DFT results

When ZnNi5 [Cmmm] is calculated with optPBE-vdW, the mean density of states in a window of roughly ±0.2 eV centred on EF is 1.227 states/eV per atom, the spin polarization around the Fermi energy is -55.58 % and the maximum local spin moment is 0.400 μB.